Calculated properties

crystal; symmetry; system; experimental value; theory; result
tetragonal K2Ba2OTe2; I4/mmm; -; -; r²SCAN; formation energy -1.9 eV per atom
cubic Li2NiCuH6; Fm-3m; -; -; r²SCAN; "density 3.34 g/cm³; cohesive energy 2.78 eV/atom; states at Fermi level 0.14 per eV per atom"
orthorhombic CaMnInO4; Imma; -; -; r2SCAN+U+rVV10; formation energy -2.3 eV per atom
rhombohedral caesium manganese chloride; R-3m; -; density 3.49 g/cm³ (CsMnCl3 I (rhombohedral, 9-layer), X-ray density); r²SCAN; "density 3.50 g/cm³; energy above competing phases -27 meV/atom; cohesive energy 3.52 eV/atom"
orthorhombic zinc germanium dinitride; Pmc21; -; -; r²SCAN; "density-of-states mass of the electrons 0.20 mₑ; electron mass in the lightest direction 0.19 mₑ; electron mass in the heaviest direction 0.22 mₑ; electrons' distance to the next band at their edge 2.13 eV; density-of-states mass of the holes 1.86 mₑ; hole mass in the lightest direction 0.36 mₑ"
tetragonal MnSc2O2I4; P-4m2; -; -; r2SCAN+rVV10; "largest atomic moment 4.29 μB; magnetisation 0.00 T; lead of parallel spins over the best other order -112 meV per magnetic atom"
trigonal BaInIO6; P312; -; -; PBE; formation energy -1.3 eV per atom
tetragonal BaBi2Sb; P4/mmm; -; -; r2SCAN, for the best-conducting or the mean polarisation; energy of the lowest plasmon for the best-conducting or the mean polarisation 11.02 eV
LiCr2Te4; C2/m; -; -; PBE; formation energy -0.4 eV per atom
orthorhombic NbPS; Immm; -; -; r2SCAN+rVV10, from the optical spectrum; plasma energy of the free electrons 2.73 eV
orthorhombic hafnium titanate; P21212; (010)-oriented surface, 7.6 Å thick; -; HSEsol; calculated smallest direct gap 4.189 eV
cubic Cs3Sb; Fm-3m; -; -; r2SCAN+rVV10; bulk modulus 13 GPa
monoclinic TaNbN2; Pc; -; -; SevenNet-0 (machine-learned potential); volume 11 Å³ per atom
trigonal AuCuGe2; P-3m1; with the lattice vectors of AuCuSn2; -; RPBE; "density of states within about 0.2 eV of the Fermi level 0.395 states/eV per atom; mean Fermi velocity 9.597 10⁵ m/s"
OsO2; P42/mnm; -; -; PBEsol; resistivity times mean free path, ρλ (along c) 16.01 10⁻¹⁶ Ω m²
ScInN2; R3m; at 2.5 GPa; -; r2SCAN+rVV10; mean electron effective mass 0.22 electron masses